| Formula | Theory | Work of separation [J/m²] | Shortest distance across [Å] | Contact potential [eV] |
|---|---|---|---|---|
| Nb₃Au(100) covered by Mg(101̄0) | r2SCAN+rVV10 | 2.75 | 2.52 | -0.949 |
| Fe(100) covered by HoAs(100) | r2SCAN+rVV10 | 2.30 | 2.63 | 0.20 |